DFT results

DFT-HSE06 gives NiAl2GeO6 in No. 146 a calculated minimum vertical gap between the valence and conduction bands of 5.25 eV, a mass density of 5.22 g/cm3 and an energy relative to competing phases of 54 meV per atom.
DFT-HSE06 predicts that Pb substituting for Ti (site 1 of 4) in Ti4VC2N3 in R3m (1 in 16) has a substitutional energy of 9.9 eV.
r2SCAN+rVV10 gives amorphous La59Al31Hf10 oxide (remark: a learned potential made the glass) a harmonic specific heat at 100 K of 0.174 J/g·K, a harmonic specific heat at 150 K of 0.249 J/g·K, a harmonic specific heat at 200 K of 0.304 J/g·K, a harmonic specific heat at 250 K of 0.344 J/g·K, a harmonic specific heat at 300 K of 0.373 J/g·K and a harmonic specific heat at 400 K of 0.410 J/g·K.
DFT-r2SCAN gives Ca5Zn4In in No. 123 a volume-normalised absorption cross-section of a small spherical particle in water over 400–700 nm of 30 μm²/μm³ and a volume-normalised absorption cross-section of a small spherical particle in water over 700–1350 nm of 7.8 μm²/μm³.
WC gives the VGa3 (100) surface in No. 139 (film thickness 3.7 Å) a work function φ of 4.5 eV.
DFT-r2SCAN predicts that Pd4Zn5Al in No. 12 has a Pd 4d partial density of states at the Fermi level per eV per Pd atom of 0.18, a Zn 3d partial density of states at the Fermi level per eV per Zn atom of 0.007 and an Al 3p partial density of states at the Fermi level per eV per Al atom of 0.39.
r2SCAN+rVV10 with HSE06 band edges predicts that the Se vacancy (V(Se)) in wurtzite magnesium selenide (remark: further charges may be stable) has an E_ZPL (hole capture, initial charge 0) of 1.99 eV and an average phonon energy for hole capture in charge state 0 of 25 meV.
DFT-r2SCAN gives SrRh2Ge2 in I4/mmm a ρ_a(300 K) of 20 micro-ohm cm and a resistivity ρ_c at T = 300 K of 10 micro-ohm cm.